Calculated properties

crystal  theory  remark  barrier height Φ_Bn [eV]  barrier height Φ_Bp [eV]
Pm-3m NbIr3(110) on Pnma MoO3(100)  r2SCAN+rVV10 with HSE06 band edges  this method failed a lab check: a barrier's change between two metals on one substrate  0.215  2.99